First-principles data

At the DFT (PBEsol) level, ZB GaAs shows a unit cell volume of 181.5 Å³ and a number of atoms in the cell of 8.

According to WC, TiIrP (F-43m) has a unit cell volume of 190.6 Å³ and a number of atoms in the cell of 12.

At the DFT (r2SCAN) level, CuZn2GaTe4 (I-42m) shows a unit cell volume (16 atoms) of 447.0 Å³.

At the DFT (PBEsol) level, F1 Rb3 S1 (Pm-3m, cubic) shows a unit-cell volume (Z = 1) of 146.1 Å³ and a volume per atom of 29.22 Å³.